First-principles data

formula & space group & case & functional & remark & ΔH relative to P42/mnm [meV atom⁻¹] \\
\hline
CS$_2$ & Cmce, No. 64 & external pressure of 1.5 GPa & SCAN & doubtful: it includes the strain energy of another functional's geometry & -19.95 \\